First-principles data

According to r2SCAN, NaCa2TcH6 [Fm-3m] has a calculated minimum direct band gap of 2.18 eV. At the G0W0@r2SCAN level, wurtzite zinc(II) sulfide [P63mc] (single point on the r2SCAN geometry) shows a calculated minimum direct band gap of 3.77 eV. In the lab, ZnS (P63mc) shows a band gap of 3.91 eV (2H, 2 K, gap at Gamma). According to HSE06, C12H18N2S4 [P21/c] has a calculated minimum direct band gap of 4.93 eV and a calculated band gap with SOC of 4.88 eV. At the HSE06 level, Hg2ZnF8 [P-1] shows a calculated minimum direct band gap of 1.79 eV. At the r2SCAN level, LiBrF4 [C2/c] shows a calculated minimum direct band gap of 3.56 eV. At the HSE06 level, Tl3PmSe3 [P21/m] (remark: 4f levels left out) shows a calculated minimum direct band gap of 1.92 eV, a calculated band gap with SOC of 1.35 eV and a calculated min. direct gap (incl. SOC) of 1.79 eV. At the HSE06 level, Li2MnTiO4 [I-4m2] shows a calculated minimum direct band gap of 1.35 eV. According to HSE06, Ta2O2(SO4)3 [Pna21] has a calculated minimum direct band gap of 5.60 eV, a calculated band gap with SOC of 5.57 eV and a calculated min. direct gap (incl. SOC) of 5.59 eV. At the r2SCAN level, Sc3AuC2 [P63/mmc] shows a calculated minimum direct band gap of 0.12 eV and a calculated band gap with SOC of 0.00 eV. According to HSE06, CdZn2S3 [Cc] has a calculated minimum direct band gap of 2.82 eV. According to r2SCAN+U, DyFe3(BO3)4 [P3121] (remark: 4f levels left out) has a calculated minimum direct band gap of 2.69 eV. According to HSE06, bismuth diselenide [C2/m] has a calculated minimum direct band gap of 1.09 eV, a calculated band gap with SOC of 0.62 eV and a calculated min. direct gap (incl. SOC) of 0.68 eV. According to HSE06, Mn4O7F [P1] has a calculated minimum direct band gap of 1.26 eV. At the HSE06 level, silver zinc tin sulfide [I-42m] shows a calculated minimum direct band gap of 1.36 eV and a calculated band gap with SOC of 1.34 eV. According to HSE06, gallium sesquisulfide [R-3c] has a calculated minimum direct band gap of 1.79 eV, a D_calc of 4.33 g/cc and an energy above the lowest-energy combination of other phases of 190 meV/atom. In the lab, Ga2S3 (Cc) shows a band gap of 3.2 eV and a density of 3.6 g/cm³. At the HSE06 level, InTi5Te8 [C2/m] shows a calculated minimum direct band gap of 0.19 eV. At the HSE06 level, MnTi(PO4)2 [P21/m] shows a calculated minimum direct band gap of 2.91 eV. According to HSE06, dioxygen monofluoride [Cm] has a calculated minimum direct band gap of 3.90 eV. According to HSE06, Cs2Ni3Te4 [Fmmm] has a calculated minimum direct band gap of 1.71 eV, a calculated band gap with SOC of 1.36 eV and a calculated min. direct gap (incl. SOC) of 1.68 eV. According to HSE06, Cs2Bi(CO3)2 [C2/m] has a calculated minimum direct band gap of 2.14 eV and a calculated band gap with SOC of 1.78 eV. According to r2SCAN+rVV10, Na2PbReCl8 [P2/m] has a calculated minimum direct band gap of 1.59 eV and a calculated band gap with SOC of 1.44 eV. At the HSE06 level, PbFCl-type strontium fluorobromide shows a calculated minimum direct band gap of 6.47 eV, a calculated band gap with SOC of 6.28 eV and a calculated min. direct gap (incl. SOC) of 6.28 eV. At the HSE06 level, calcium zirconium oxide [P4mm] shows a calculated minimum direct band gap of 5.57 eV and a calculated band gap with SOC of 5.06 eV. According to HSE06, TbCuW2O8 [P-1] (remark: 4f levels left out) has a calculated minimum direct band gap of 2.81 eV, a calculated band gap with SOC of 2.70 eV and a calculated min. direct gap (incl. SOC) of 2.75 eV.